{"formula": "Pt₃NiW", "sg": "C2/c", "xc": "DFT-r2SCAN", "interband ε_2 at 3 eV": 26, "interband ε_2 at 5 eV": 8.5}
{"formula": "CaAu2Ga", "sg": "Pnma", "xc": "DFT-r2SCAN", "interband ε_2 at 3 eV": 11, "interband ε_2 at 5 eV": 5.9}
{"formula": "Li2Pt", "sg": "P6/mmm", "xc": "DFT-r2SCAN", "interband ε_2 at 0.5 eV": 2.8, "interband ε_2 at 0.75 eV": 3.8, "interband ε_2 at 1 eV": 7.3, "interband ε_2 at 1.25 eV": 9.2, "interband ε_2 at 1.5 eV": 12, "interband ε_2 at 2 eV": 9.4}
{"formula": "InZn₃Ag₃", "sg": "P6₃/m", "xc": "DFT-r2SCAN", "interband ε_2 at 3 eV": 12, "interband ε_2 at 5 eV": 2.6}
{"formula": "TiTe₂ (titanium ditelluride)", "sg": "P6₃mc", "xc": "r2SCAN+rVV10", "interband ε_2 at 0.5 eV": 10, "interband ε_2 at 0.75 eV": 24, "interband ε_2 at 1 eV": 29, "interband ε_2 at 1.25 eV": 18, "interband ε_2 at 1.5 eV": 8.9, "interband ε_2 at 2 eV": 6.4}
{"formula": "MgCu6Ge2", "sg": "P4/mmm", "xc": "DFT-r2SCAN", "interband ε_2 at 3 eV": 14, "interband ε_2 at 5 eV": 6.6}
{"formula": "C1b AuMnSb", "xc": "DFT-r2SCAN", "interband ε_2 at 0.5 eV": 20, "interband ε_2 at 0.75 eV": 16, "interband ε_2 at 1 eV": 25, "interband ε_2 at 1.25 eV": 25, "interband ε_2 at 1.5 eV": 23, "interband ε_2 at 2 eV": 19}
{"formula": "Ta₂Y₂C₃", "sg": "C2/m", "xc": "DFT-r2SCAN", "interband ε_2 at 3 eV": 9.2, "interband ε_2 at 5 eV": 7.5}
{"formula": "Ga₂FeTi", "sg": "P4/mmm", "xc": "DFT-r2SCAN", "interband ε_2 at 0.5 eV": 78, "interband ε_2 at 0.75 eV": 47, "interband ε_2 at 1 eV": 35, "interband ε_2 at 1.25 eV": 32, "interband ε_2 at 1.5 eV": 26, "interband ε_2 at 2 eV": 17}
{"formula": "Zn₃Sr₃Ge₂", "sg": "Cmcm", "xc": "DFT-r2SCAN", "interband ε_2 at 0.5 eV": 24, "interband ε_2 at 0.75 eV": 23, "interband ε_2 at 1 eV": 17, "interband ε_2 at 1.25 eV": 20, "interband ε_2 at 1.5 eV": 16, "interband ε_2 at 2 eV": 17}
{"formula": "AgBaF₄", "sg": "Cmcm", "xc": "DFT-r2SCAN", "interband ε_2 at 3 eV": 0.01, "interband ε_2 at 5 eV": 0.33}
{"formula": "Al₃Cu₂", "sg": "R3̄m", "xc": "DFT-r2SCAN", "interband ε_2 at 0.5 eV": 128, "interband ε_2 at 0.75 eV": 85, "interband ε_2 at 1 eV": 77, "interband ε_2 at 1.25 eV": 45, "interband ε_2 at 1.5 eV": 33, "interband ε_2 at 2 eV": 26}
{"formula": "RuSc₄Te", "sg": "P2₁/m", "xc": "DFT-r2SCAN", "interband ε_2 at 0.5 eV": 60, "interband ε_2 at 0.75 eV": 40, "interband ε_2 at 1 eV": 30, "interband ε_2 at 1.25 eV": 24, "interband ε_2 at 1.5 eV": 20, "interband ε_2 at 2 eV": 16}
{"formula": "Pd₅Ni₂La₅", "sg": "C2/m", "xc": "DFT-r2SCAN", "interband ε_2 at 0.5 eV": 70, "interband ε_2 at 0.75 eV": 37, "interband ε_2 at 1 eV": 28, "interband ε_2 at 1.25 eV": 24, "interband ε_2 at 1.5 eV": 24, "interband ε_2 at 2 eV": 17}
{"formula": "Ni₃FeB₂", "sg": "Fmm2", "xc": "DFT-r2SCAN", "interband ε_2 at 3 eV": 13, "interband ε_2 at 5 eV": 8.0}
{"formula": "Ir₇Sc₄Si₆", "sg": "Im3̄m", "xc": "DFT-r2SCAN", "interband ε_2 at 0.5 eV": 12, "interband ε_2 at 0.75 eV": 6.8, "interband ε_2 at 1 eV": 8.5, "interband ε_2 at 1.25 eV": 13, "interband ε_2 at 1.5 eV": 7.3, "interband ε_2 at 2 eV": 13}
{"formula": "Al₅CuPtBa", "sg": "Imm2", "xc": "DFT-r2SCAN", "interband ε_2 at 3 eV": 14, "interband ε_2 at 5 eV": 5.7}
{"formula": "Au₂Cu₃Pd₃", "sg": "Pmmm", "xc": "DFT-r2SCAN", "interband ε_2 at 3 eV": 10, "interband ε_2 at 5 eV": 5.1}
{"formula": "PbAg₂Rb₃Cl₉", "sg": "P3̄m1", "xc": "r2SCAN+rVV10", "interband ε_2 at 3 eV": 0.46, "interband ε_2 at 5 eV": 1.4}
{"formula": "Sc3Pt4Si4", "sg": "Immm", "xc": "DFT-r2SCAN", "interband ε_2 at 3 eV": 13, "interband ε_2 at 5 eV": 10}
{"formula": "Ni₉LaSi₂", "sg": "I4₁/amd", "xc": "DFT-r2SCAN", "interband ε_2 at 3 eV": 11, "interband ε_2 at 5 eV": 6.5}
{"formula": "Tc₂Eu₂O₇", "sg": "Fd3̄m", "xc": "DFT-r2SCAN", "interband ε_2 at 0.5 eV": 9.4, "interband ε_2 at 0.75 eV": 4.7, "interband ε_2 at 1 eV": 2.4, "interband ε_2 at 1.25 eV": 1.1, "interband ε_2 at 1.5 eV": 2.3, "interband ε_2 at 2 eV": 1.7}
{"formula": "CsCl-type YTl", "sg": "Pm-3m", "xc": "DFT-r2SCAN", "interband ε_2 at 0.5 eV": 16, "interband ε_2 at 0.75 eV": 36, "interband ε_2 at 1 eV": 51, "interband ε_2 at 1.25 eV": 38, "interband ε_2 at 1.5 eV": 28, "interband ε_2 at 2 eV": 26}
{"formula": "Eu3GaP3", "sg": "Cmce", "xc": "r2SCAN+rVV10", "interband ε_2 at 0.5 eV": 19, "interband ε_2 at 0.75 eV": 13, "interband ε_2 at 1 eV": 8.7, "interband ε_2 at 1.25 eV": 6.4, "interband ε_2 at 1.5 eV": 5.1, "interband ε_2 at 2 eV": 5.2}